First-principles data

At the r²SCAN+U level, CaV$_{2}$O$_{4}$ (C222$_{1}$) shows a slope of E$_{g}$ versus pressure of -5.7 meV/GPa, a theoretical bandgap volume deformation potential α$_{V}$ of 1.04 eV, a theoretical a$_{V}$ (lowest direct gap) of 1.15 eV, a fractional change in magnetic moment per fractional change in volume of 0.27 and a bulk modulus of elasticity of 183 GPa.